TiO2-II (Pbcn) by r²SCAN → unit cell volume (Z = 4) 122.5 Å³
Ti-Ta compound TiTa₃ (P4/mmm, #123) by GGA-PBEsol → cell volume V 69.26 Å³, number of atoms in the cell 4
KTcO(PO4) (P4122) by r²SCAN → unit cell volume 455.7 Å³, number of formula units Z 4
sodium copper oxide NaCuO (I4/mmm, #139) by PBEsol+U → conventional cell volume 358.7 Å³, number of atoms in the cell 24, volume per atom 14.95 Å³